Calculated properties

When Na3NpO4(OH)2 (space group Fdd2) is calculated with DFT-r2SCAN, the 1s orbital population per H atom (occupied states) is 0.3 and the centroid of the occupied H 1s PDOS (E_VBM = 0) is -4.77 eV.

When La6RhAg5 (space group Cmmm) is calculated with DFT-r2SCAN, the 4d orbital population per Ag atom (occupied states) is 9.7 and the Ag 4d-band center vs. EF (occupied states) is -5.08 eV.

We ran r2SCAN+U on Li4Co5SnO12 (space group C2/m) and found that its 2p orbital population per O atom (occupied states) is 5.0 and its centroid of the occupied O 2p PDOS (E_VBM = 0) is -2.97 eV.

We ran DFT-r2SCAN on ScMo3 (space group Immm) and found that its 3d orbital population per Sc atom (occupied states) is 1.9, its Sc 3d-band center vs. EF (occupied states) is -1.69 eV, its 4d orbital population per Mo atom (occupied states) is 5.3 and its Mo 4d-band center vs. EF (occupied states) is -2.09 eV.

When Mg3Zn2Ga3 (space group Cmcm) is calculated with DFT-r2SCAN, the 3d orbital population per Zn atom (occupied states) is 9.9, the Zn 3d-band center vs. EF (occupied states) is -7.86 eV, the 4s orbital population per Ga atom (occupied states) is 1.5, the Ga 4s-band center vs. EF (occupied states) is -6.52 eV, the 4p orbital population per Ga atom (occupied states) is 3.3 and the Ga 4p-band center vs. EF (occupied states) is -3.02 eV.

We ran DFT-r2SCAN on Ir4Zn2SnGe (space group P4/mmm) and found that its 5d orbital population per Ir atom (occupied states) is 8.3, its Ir 5d-band center vs. EF (occupied states) is -2.99 eV, its 3d orbital population per Zn atom (occupied states) is 10, its Zn 3d-band center vs. EF (occupied states) is -7.62 eV, its 5s orbital population per Sn atom (occupied states) is 1.3 and its Sn 5s-band center vs. EF (occupied states) is -9.21 eV.

We ran DFT-r2SCAN on TiNb3In2C2 (space group P3m1) and found that its 3d orbital population per Ti atom (occupied states) is 2.8, its Ti 3d-band center vs. EF (occupied states) is -2.56 eV, its 4d orbital population per Nb atom (occupied states) is 4.1, its Nb 4d-band center vs. EF (occupied states) is -3.08 eV, its 5s orbital population per In atom (occupied states) is 1.1 and its In 5s-band center vs. EF (occupied states) is -5.92 eV.

When Sr2Ti6O11N2 (space group Cm) is calculated with DFT-r2SCAN, the 3d orbital population per Ti atom (occupied states) is 2.0, the centroid of the occupied Ti 3d PDOS (E_VBM = 0) is -3.54 eV, the 2p orbital population per O atom (occupied states) is 5.0, the centroid of the occupied O 2p PDOS (E_VBM = 0) is -3.11 eV, the 2p orbital population per N atom (occupied states) is 4.1 and the centroid of the occupied N 2p PDOS (E_VBM = 0) is -1.67 eV.